Calculated properties

- Be2V(PO4)2 [P21/c]: r2SCAN+U energy of formation -2.6 eV/atom
- β-Ga2O3 [C2/m], Cl on O's site next to interstitial H: DFT-HSE06 net spin moment (charge +2) 0 μB, net spin moment (charge 0) 0 μB
- cubic Ge (110)/tetragonal CuInSe<sub>2</sub> (110) junction: r2SCAN+rVV10 valence offset (film less substrate) 0.41 eV; vs experiment: the interface of Ge with CuInSe2: valence band offset = 0.48 eV (Ge's edge is the higher, amorphous Ge on fractured CuInSe2, staggered gaps, photoemission)
- zircon-type LuVO<sub>4</sub> [I4<sub>1</sub>/amd], vanadium antisite on the Lu site: r2SCAN with HSE06 band edges zero phonon line (electron capture at charge +1) 2.29 eV, relaxation energy (electron capture at charge +1) 0.72 eV, mean phonon energy (electron capture at charge +1) 82 meV, lower bound on the Huang Rhys factor (electron capture at charge +1) 8.8, classical barrier to nonradiative capture (electron capture at charge +1) 0.85 eV, emission peak if radiative (electron capture at charge +1) 1.56 eV
- LiLuZn<sub>2</sub>Te<sub>4</sub>(0001) slab [R3m]: r2SCAN+rVV10 surface energy 0.4 J/m2
- CoInTeO<sub>6</sub> [P312]: r2SCAN+U elastic constant (C11) 357 GPa, elastic constant (C12) 140 GPa, elastic constant (C13) 120 GPa, elastic constant (C33) 235 GPa, elastic constant (C44) 85.6 GPa, elastic constant (C15) 2.6 GPa
- tetragonal Ni<sub>3</sub>P (110) on trigonal Ge<sub>2</sub>Sb<sub>2</sub>Te<sub>5</sub> (0001): r2SCAN+rVV10 shortest distance across 2.52 Å, interface dipole 0.439 eV
- Fe<sub>3</sub>Co<sub>4</sub>Si [P4/mmm]: DFT-PBEsol calculated band gap 0.0 eV
- Na<sub>6</sub>PdF<sub>12</sub> [P-1]: DFT-r2SCAN net moment 0.0 μB/atom
- PdSnS [Pca2<sub>1</sub>]: DFT-r2SCAN (remark: signs depend on the cell's orientation) piezoelectric stress coefficient (e15) -0.23 C/m², piezoelectric stress coefficient (e24) -0.18 C/m², piezoelectric stress coefficient (e31) -0.46 C/m², piezoelectric stress coefficient (e32) -0.20 C/m², piezoelectric stress coefficient (e33) 0.31 C/m²
- tetragonal TbPO<sub>4</sub>, native O interstitial: r2SCAN with HSE06 band edges emission width at 300 K (electron capture at charge -1) 1.01 eV
- PaPuV<sub>2</sub>O<sub>8</sub> [P1]: r2SCAN+U magnetisation 0.58 T